Simulation summary

Task: estimate the r2SCAN result for MgCd3Te4 (Pm-3m).
Answer: formation energy -0.54 eV per atom

Task: estimate the r2SCAN+rVV10 result for triclinic C₈H₃Br₂NO₂ (P1̄, no. 2).
Answer: formation energy -0.19 eV per atom

Q: What does rVV10 give for L12 Pd3Sn (Pm-3m)?
A: The formation energy is -0.47 eV per atom.

Task: estimate the r2SCANh result for hexagonal Ta₃IrO₉ (P6₃, no. 173).
Answer: formation energy -2.62 eV per atom